DFT results

Crystal; Symmetry; System; Functional; Remark; Result
tetragonal KRu4Se2Ta5; P4/mmm; -; r2SCAN+rVV10; -; formation energy per atom -0.49 eV atom⁻¹
AuCu3-type In3Y; -; -; r2SCAN; -; "real permittivity ε′ at 633 nm -17; ε2 at 633 nm 32"
Ba2WMoO8; I-4; -; HSE06; -; "calculated Eg^dir 5.76 eV; bandgap calculated with spin–orbit coupling (SOC) 5.67 eV; calculated Eg^dir (with SOC) 5.73 eV"
Ni18AlO38; P-3; double counting: following, bands: r2scan, kelvin: 600; r2SCAN+DMFT at 600 K; -; proportion of states on the magnetic ions at the poorer edge of the DMFT band gap, defined as 0 if the gap is absent or set by a broad band 0.00 %
LaAg4Si2; I4/mmm; -; r2SCAN+D3(BJ)-ATM+SOC; -; atomic volume 18.8 Å³/atom
Y2MgGeO6; R-3; -; r2SCAN; -; "abs(CQ) for O 2.96 MHz; highest zero-field quadrupole resonance frequency of the O nuclei 0.837 MHz"
orthorhombic LaPrS3; Pnma; -; r2SCAN+rVV10; 4f levels left out; calculated Eg 1.19 eV
SrZn2P2; P-3m1; -; r2SCAN + spin-orbit coupling; The undoped crystal's own electrons and holes change the coefficient by 10 μV/K or more up to 10¹⁸ per cm³ at 900 K, and the second set's often at heavier doping and lower temperature too. Those values hang on the gap, and on giving electrons and holes the same relaxation time. r2SCAN usually makes a gap too narrow. HSE06 gives these bands a gap of 1.45 eV; "Seebeck coefficient α at 600 K without doping -165 μV/K; Seebeck coefficient α at 900 K without doping -138 μV/K"